DFT results

With DFT-PBE, we obtain for half-Heusler MgLiSb [F4̄3m] a formation energy ΔEcp relative to the most competing phases of -76 meV per atom.
With r2SCAN+rVV10, we obtain for orthorhombic Y₂Se₂S [Cmcm] a formation energy ΔEcp relative to the most competing phases of -5 meV per atom.
With r2SCAN+U, we obtain for Mn4FeCr3F20 [P-1] a formation energy ΔEcp relative to the most competing phases of 14 meV per atom.
With r2SCAN+rVV10, we obtain for rhombohedral CdCs [R3̄m] a formation energy ΔEcp relative to the most competing phases of 28 meV per atom and a N(EF) of 0.73 per eV per atom.
With r2SCAN+rVV10, we obtain for orthorhombic KGeCl₃ [P2₁2₁2₁] a formation energy ΔEcp relative to the most competing phases of 21 meV per atom.
Calculations on monoclinic HgAgOBr [P2₁/c] with r2SCAN+rVV10 yield a formation energy ΔEcp relative to the most competing phases of 24 meV per atom.
With DFT-r2SCAN, we obtain for orthorhombic Tl₃HgTb₂ [Cmmm] a formation energy ΔEcp relative to the most competing phases of 13 meV per atom and a N(EF) of 0.55 per eV per atom.
Calculations on tetragonal PtRb₂I₆ [I4/m] with r2SCAN+rVV10 yield a formation energy ΔEcp relative to the most competing phases of -59 meV per atom.
With DFT-PBE, we obtain for monoclinic Pd₃Sr₂O₈ [C2/m] a formation energy ΔEcp relative to the most competing phases of -69 meV per atom.
With r2SCAN+D4, we obtain for triclinic (C₄H₈S₂)(Br₂) [P1̄] a formation energy ΔEcp relative to the most competing phases of 70 meV per atom.
With DFT-r2SCAN, we obtain for orthorhombic La₂SrLiAsS₃ [Pmn2₁] a formation energy ΔEcp relative to the most competing phases of 98 meV per atom.
With DFT-r2SCAN, we obtain for hexagonal WP [P6₃/mmc] a formation energy ΔEcp relative to the most competing phases of 80 meV per atom and a N(EF) of 0.35 per eV per atom.
With DFT-r2SCAN, we obtain for tetragonal Au₃Cs [I4₁22] a formation energy ΔEcp relative to the most competing phases of 126 meV per atom and a N(EF) of 0.22 per eV per atom.
With r2SCAN+rVV10, we obtain for alpha-SnPbF₄ [P4/nmm] a formation energy ΔEcp relative to the most competing phases of -6 meV per atom.
Calculations on orthorhombic HfMnCsAsS₂ [Cmcm] with r2SCAN+rVV10 yield a formation energy ΔEcp relative to the most competing phases of 45 meV per atom.
With r2SCAN+rVV10, we obtain for SrCaGa6 [I-4m2] a formation energy ΔEcp relative to the most competing phases of 26 meV per atom and a N(EF) of 0.26 per eV per atom.